At the HSE06 level, the (001) surface of Mn2FeWO6 (No. 1) (top layer Mn, then 3 O, from the bulk band edges) shows a surface electron affinity of 4.0 eV.
At the r²SCAN+rVV10 level, the (010) surface of BaSrMgAsP (No. 36) (top layer Ba, then P, from the bulk band edges) shows a surface electron affinity of 1.5 eV.